YInSe2 (R-3m, rhombohedral); r²SCAN; cell volume V (hexagonal axes) 343.3 Å³; number of formula units Z 3; volume per atom 28.61 Å³
Mg6ZnSn (Amm2, orthorhombic); r²SCAN; cell volume V 341.8 Å³; number of formula units Z 2; volume per atom 21.36 Å³
Ni2PtAg3Bi6 (R-3); PET-OMat-S (machine-learned potential); cell volume V (hexagonal axes, Z = 3) 862.2 Å³; volume per atom 23.95 Å³
minrecordite (CaZnC2O6); PBEsol; cell volume V (hexagonal axes) 320.5 Å³; number of formula units Z 3
wurtzite SiGe; optB88-vdW; cell volume V 88.67 Å³; number of atoms in the cell 4
rock-salt BN; r2SCAN+D3(BJ); cell volume V (8 atoms) 42.22 Å³
AgCdZn2 (Cmcm); r²SCAN; cell volume V (Z = 4) 265.0 Å³
Nb (Cccm, orthorhombic); GFN1-xTB (tight binding) (remark: doubtful: it relaxed to a cell whose proportions differ from the given one's by over 8%); cell volume V (12 atoms) 237.2 Å³
Ca2PtZn (P21/m, monoclinic); r²SCAN; cell volume V 194.8 Å³; number of atoms in the cell 8
CuFeS2 (Cm, monoclinic); r²SCAN; cell volume V 433.2 Å³; number of formula units Z 6; volume per atom 18.05 Å³
SnPbO3 (Amm2, orthorhombic); CHGNet 0.3.0 (machine-learned potential); cell volume V (Z = 2) 143.5 Å³
SiGe7 (Cm, monoclinic); BLYP; cell volume V (16 atoms) 403.4 Å³; volume per atom 25.22 Å³
Ca2Pd3Ga (R-3m, rhombohedral); r²SCAN; cell volume V (hexagonal axes, 18 atoms) 337.3 Å³
CoAl5Te3O18 (C2/m); r²SCAN; cell volume V (Z = 4) 1038 Å³
Hg4S3 (C2); r²SCAN; cell volume V 360.4 Å³; number of formula units Z 2
Au2In2SeS3 (C2, monoclinic); PET-MAD-S 1.6 (machine-learned potential); cell volume V 402.2 Å³; number of formula units Z 2